First-principles data

When HgTlN3O6 [R3] is calculated with PBEsol, the unit cell volume (hexagonal axes) is 486.5 Å³ and the number of formula units Z is 3.

When Si4C [I-4m2, tetragonal] is calculated with PET-OMat-S (machine-learned potential), the cell volume V (Z = 4) is 318.8 Å³.